Calculated properties

| crystal | space group | system | functional | Seebeck coefficient at 300 K (doping 1e+18 per cm³) [μV/K] | Seebeck coefficient at 300 K (doping 1e+19 per cm³) [μV/K] | Seebeck coefficient at 300 K (doping 1e+20 per cm³) [μV/K] | Seebeck coefficient at 300 K (doping 1e+21 per cm³) [μV/K] |
|---|---|---|---|---|---|---|---|
| BaReH₉ | P6₃/mmc | hole-type charge carriers | HSE06+SOC | 449 | 256 | 101 | 53 |